Calculated properties

At the DFT (r2SCAN) level, Sr2NI (R-3m, no. 166) shows a density of 4.85 g/cm³ and a cohesive energy of 3.71 eV/atom. According to DFT (r2SCAN), SrRhSi (P2_13, no. 198) has a density of 5.36 g/cm³, an energy above competing phases of 71 meV/atom, a cohesive energy of 4.74 eV/atom and a states at Fermi level of 0.80 per eV per atom.